{"formula": "NaBiS2", "sg": "C2/c", "xc": "r2SCAN meta-GGA", "total magnetic moment per formula unit [μB]": 0.00}
{"formula": "Au9 Cr1 Sc2", "sg": "P4/mmm, tetragonal", "xc": "AM05", "remark": "another spin order may be lower", "total magnetic moment per formula unit [μB]": 4.64}
{"formula": "O6 Sn2 Zr1", "sg": "Pca21, orthorhombic", "xc": "r²SCAN+rVV10", "total magnetic moment per formula unit [μB]": 0.00}
{"formula": "Au1 Ru1 Te4", "sg": "P2/m, monoclinic", "xc": "r²SCAN+rVV10", "total magnetic moment per formula unit [μB]": 0.00}
{"formula": "Bi1 In1 Ni2 O6", "sg": "R3, rhombohedral", "xc": "r2SCAN meta-GGA", "total magnetic moment per formula unit [μB]": 0.00}
{"formula": "cobalt hexafluorozirconate", "sg": "R-3m, rhombohedral", "xc": "r²SCAN+U", "total magnetic moment per formula unit [μB]": 0.00}
{"formula": "rhombohedral gadolinium oxyfluoride", "xc": "DFT (PBE)", "total magnetic moment per formula unit [μB]": 0.00}
{"formula": "C2 Mn1 N2 Pt1", "sg": "R-3m, rhombohedral", "xc": "DFT (PBEsol)", "total magnetic moment per formula unit [μB]": 0.00}